Calculated properties

At the r2SCAN+rVV10 level, BaCa2BiAs (barium calcium bismuth arsenide) (P4mm) shows a C11 of 56.4 GPa, a C12 of 11.2 GPa, a C13 of 21.8 GPa, a C33 of 27.6 GPa, a C44 of 6.0 GPa and a C66 of 19.9 GPa.
According to r2SCAN+U, AgMnS2O8 (C2/m) has a ΔHf of -1.50 eV atom⁻¹.
According to HSE06, the Y–W complex (Y_{Zr}–W_{Hf}) in ordered Hf0.5Zr0.5O2 (Pc) (ordered alloy structure) has an ε(2-/3-) − Ev of 5.05 eV and an Ec − ε(2-/3-) of 0.53 eV.
At the EAM (force field) level, PdNiAu6 intermetallic (I4/mmm) (under biaxial strain of -1% in the (001) plane) shows an E_strain of 1.006 meV atom⁻¹ and a mean in-plane stress σ∥ (positive = tensile) of -1.039 GPa.
According to HSE06, the S–C complex (S_{P}–C_{P}) in InP (indium phosphide) has a pairing energy (Fermi energy at the valence band edge, positive = bound) of 0.31 eV, a pairing energy (Fermi energy at mid-gap, positive = bound) of 0.31 eV, a pairing energy (Fermi energy at the conduction band edge, positive = bound) of 0.31 eV and a pairing energy (neutral defects, positive = bound) of 1.66 eV.
At the HSE06 + spin-orbit coupling level, free carriers (electrons) in antipolar orthorhombic ZrO2 shows a highest power factor normalised by the relaxation time at room temperature of 6.9 ×10¹⁰ W/(m K² s).
At the r²SCAN level, MgPd3Au2 intermetallic (Cmmm) shows a ħω_p of 5.11 eV, an rms band velocity at the Fermi level of 7.02 ×10⁵ m/s, a λ × ρ0 of 15.1 ×10⁻¹⁶ Ω m², a lowest free-carrier plasma energy of 4.67 eV, a highest plasma frequency ωp in any direction of 5.40 eV and a product of resistivity and electron mean free path along the most favourable axis of 13.4 ×10⁻¹⁶ Ω m².
At the r2SCAN+rVV10 level, a titanium trialuminide (112) (I4/mmm)/aluminum phosphide (110) (F-43m) junction shows a shortest film–substrate distance of 2.44 Å and an interface dipole potential of -0.44 eV.